First-principles data

According to r2SCAN+rVV10, the (11-1) surface of NaOH (P21/m, #11) (terminated by O over NaH, from the bulk band edges) has a surface electron affinity χ of -0.1 eV.

At the r²SCAN level, the (001) surface of LaTa3O9 (lanthanum tantalum oxide) (C2/m, #12) (terminated by La2O3 over 6 O, from the bulk band edges) shows a surface electron affinity χ of 1.8 eV.

According to LDA, an atomically thin sheet of ZrS2 (zirconium sulfide) has an electron affinity χ of 5.6 eV.

At the r²SCAN level, the (001) surface of Ba2CaUO6 (barium calcium uranium oxide) (P21/c, #14) (terminated by 2 O over CaU, from the bulk band edges) shows a surface electron affinity χ of 1.9 eV.